DFT results

We ran r²SCAN+U on triclinic BiVO(PO$_4$) (P$\bar{1}$, no. 2) and found that its one-dimensional rms displacement of Bi atoms at 0 K is 0.031 angstrom, its one-dimensional rms displacement of V atoms at 0 K is 0.040 angstrom, its one-dimensional rms displacement of P atoms at 0 K is 0.040 angstrom and its one-dimensional rms displacement of O atoms at 0 K is 0.057 angstrom.
When Sr2C3 (Fdd2) is calculated with r2SCAN, the wavenumber of the most intense Raman band is 143 1/cm, the percent of the area under the Raman spectrum due to the strongest band is 23, the Raman scattering efficiency S of the strongest mode is 1200 ×10⁻⁹ per cm per sr, the spectrally integrated Raman efficiency (all bands) is 5200 ×10⁻⁹ per cm per sr and the average electronic contribution to the dielectric constant is 6.12.
We ran r²SCAN+rVV10 on Ba5WN5 (C2/m) and found that its convex hull distance ΔE$_{hull}$ is 3 meV/atom, its cohesive energy (E$_{coh}$) is 4.99 eV atom⁻¹, its crystal density is 5.48 g/cc and its ΔH$_f$ (incl. SOC) is -1.029 eV atom⁻¹.
When monoclinic Rb$_3$Sr$_2$UO$_6$ (rubidium strontium uranium oxide) (C2/m, no. 12) is calculated with r²SCAN+U (remark: without LO-TO splitting), the highest phonon wavenumber at q = 0 (without LO–TO splitting) is 591 1/cm.
We ran r²SCAN+rVV10 on orthorhombic Cs$_3$SbO$_4$ (Pnma, no. 62) and found that its zz component of the Sb electric-field-gradient tensor in its principal axis system is -1.66 ×10²¹ V/m², its Sb-site field-gradient asymmetry parameter is 0.67, its unsigned quadrupole coupling constant (QCC) of Sb is 21.8 MHz and its maximum antimony nuclear quadrupole resonance (NQR) frequency is 6.10 MHz.
We ran r2SCAN on rhombohedral BaCN$_2$ (barium cyanamide) (R$\bar{3}$m, no. 166) ((0001) biaxial strain, ε = +0.5%) and found that its energy difference ΔE with respect to the unstrained lattice is 0.117 meV/atom and its ⟨σ$_∥$⟩ (tension positive) is 0.352 GPa.
We ran PBEsol on orthorhombic Ba$_2$ZnO$_3$ (barium zinc oxide) (Immm, no. 71) (uniaxial [100] strain of +2%, laterally clamped) and found that its calculated E$_g$ (direct) is 0.822 eV.
When hexagonal Sc$_2$HfB$_6$ (scandium hafnium boride) (P6/mmm, no. 191) is calculated with r2SCAN, the G-modulus is 224 GPa, the modulus of elasticity is 499 GPa, the Poisson ratio is 0.12, the crystal density is 6.17 g/cc, the bulk modulus (K) is 215 GPa and the Ranganathan–Ostoja-Starzewski anisotropy index is 0.08.
We ran r2SCAN on monoclinic Pd-Cu-Ag compound Pd$_2$Cu$_5$Ag$_2$ (C2/m, no. 12) and found that its unscreened plasma frequency is 6.29 eV, its root mean square (RMS) electron velocity on the Fermi surface is 8.56 ×10⁵ m/s, its electrical resistivity times electron MFP is 11.2 ×10⁻¹⁶ Ω m², its plasma frequency along the direction where it is lowest is 5.77 eV, its max. plasma freq. is 6.60 eV and its ρ × λ (best axis) is 10.5 ×10⁻¹⁶ Ω m².
We ran r²SCAN with HSE06 band edges on a Eu atom occupying a Ba lattice site (EuBa) in hexagonal BaAl(BO$_3$)F$_2$ (BABF) (P$\bar{6}$2c, no. 190) (remark: further charges may be stable) and found that its ZPL (e⁻ capture at q = +1) is 5.48 eV, its d$_{FC}$ (electron capture, initial charge state +1) is 1.07 eV, its average vibrational quantum for electron capture by a centre of charge +1 is 58 meV, its lower limit of the Huang-Rhys parameter for electron capture at q = +1 is 18.4, its classical electron capture barrier ΔE$_b$ (initial charge +1) is 4.52 eV and its E$_{em}$ (radiative e⁻ capture, initial charge +1) is 4.41 eV.
We ran r2SCAN on Ti5FeIr6 (Immm) and found that its Ti 3d PDOS per atom integrated over occupied states is 2.8, its Ti 3d-band center vs. E$_F$ (occupied states) is -2.99 eV, its Fe 3d PDOS per atom integrated over occupied states is 6.6, its Fe 3d-band center vs. E$_F$ (occupied states) is -2.91 eV, its Ir 5d PDOS per atom integrated over occupied states is 8.0 and its Ir 5d-band center vs. E$_F$ (occupied states) is -3.56 eV.
We ran r2SCAN on the B20 RuGe(1 1 1) surface (remark: may be polar) and found that its surface energy is 1.9 J/m^2.
When orthorhombic AgZnPS$_4$ (Pna2$_1$, no. 33) is calculated with r2SCAN, the square root of the a-axis mean-square displacement of P at 298 K is 0.093 angstrom, the rms vibrational amplitude of P in the b direction at 298 K is 0.093 angstrom, the √⟨u_c²⟩ of P at 298 K is 0.091 angstrom, the square root of the a-axis mean-square displacement of S at 298 K is 0.114 angstrom, the rms vibrational amplitude of S in the b direction at 298 K is 0.109 angstrom and the √⟨u_c²⟩ of S at 298 K is 0.105 angstrom.
When cubic YSe(100) deposited on cubic ZrOS(100) is calculated with r²SCAN+rVV10, the shortest interatomic distance across the interface is 2.24 angstrom and the interface dipole potential step ΔV is -1.22 eV.
When Se vacancy in Zn2TeSe (Cm) (site 2a at 0.93 0 0.29, in the growth that favours it most) is calculated with r²SCAN+rVV10 with HSE06 band edges, the defect formation energy of the +2 charge state for E$_F$ at the valence band edge is 0.54 eV, the defect formation energy of the +1 charge state for E$_F$ at the valence band edge is 1.84 eV, the defect formation energy of the 0 charge state for E$_F$ at the valence band edge is 2.16 eV, the defect formation energy of the -1 charge state for E$_F$ at the valence band edge is 3.74 eV, the defect formation energy of the -2 charge state for E$_F$ at the valence band edge is 5.11 eV and the defect formation energy of the -3 charge state for E$_F$ at the valence band edge is 7.86 eV.
When monoclinic CaAs$_2$Se$_4$ (C2/c, no. 15) is calculated with r2SCAN, the total magnetic moment per atom is 0.0 μB/atom.